{"formula": "NiCo₄Zr", "sg": "F4̄3m", "xc": "r2SCAN", "zirconium 4d occupation number per atom": 3.3, "band center ε_4d − EF of occupied Zr states [eV]": -2.86, "cobalt 3d occupation number per atom": 7.8, "band center ε_3d − EF of occupied Co states [eV]": -2.94, "nickel 3d occupation number per atom": 8.8, "band center ε_3d − EF of occupied Ni states [eV]": -1.98}
{"formula": "In₄MgCa", "sg": "Immm", "xc": "r2SCAN", "indium 5s occupation number per atom": 1.2, "band center ε_5s − EF of occupied In states [eV]": -5.85, "indium 5p occupation number per atom": 2.5, "band center ε_5p − EF of occupied In states [eV]": -2.87}